La2UO6 (space group C2/m)
functional: r²SCAN
shear modulus of elasticity: 61 GPa
tensile modulus: 161 GPa

rocksalt calcium sulfide (space group Fm-3m)
functional: r²SCAN
shear modulus of elasticity: 43 GPa
tensile modulus: 105 GPa

Sr2VSiO6 (space group Fm-3m)
functional: r²SCAN
shear modulus of elasticity: 130 GPa
tensile modulus: 318 GPa

Li3CoCr3O8 (space group R-3m)
functional: r2SCAN+U
shear modulus of elasticity: 77 GPa
tensile modulus: 191 GPa

SrCaOs4As4 (space group Cmmm)
functional: r²SCAN
shear modulus of elasticity: 35 GPa
tensile modulus: 90 GPa

NaTh7 (space group Fm-3m)
functional: r2SCAN+rVV10
shear modulus of elasticity: 34 GPa
tensile modulus: 85 GPa

VCoGe (space group Pnma)
functional: r²SCAN
shear modulus of elasticity: 81 GPa

lanthanum oxytelluride (La2O2Te) (space group I4/mmm)
functional: r²SCAN
shear modulus of elasticity: 36 GPa
tensile modulus: 92 GPa

Li4PdHg2Cd (space group I4/mmm)
functional: r²SCAN
shear modulus of elasticity: 16 GPa
tensile modulus: 42 GPa

Zr8O3 (space group I4/mmm)
functional: r²SCAN
shear modulus of elasticity: 62 GPa
tensile modulus: 164 GPa